zinc-blende BN, interstitial palladium (Pd_i) diffusion, 2+ charge state, unpaired electrons: 2
functional: RPA+ on HSE06's orbitals
remark: If the spin changes on the way, to 0 unpaired electrons, the barrier in r2SCAN could be as low as 2.29 eV; In HSE06 the form with 0 unpaired electrons is 0.10 eV lower, and its own barrier is 2.36 eV; The program warned of lost_moment; this method missed its lab check
ΔEm for three-dimensional migration: 2.23 eV